Calculated properties

Calculations on NiMnCl4 (Fdd2, orthorhombic) (element: Ni) with r²SCAN+U+V yield a mean r2SCAN linear-response U of 5.20 eV and a mean linear-response V (metal–ligand, r2SCAN) of -0.01 eV.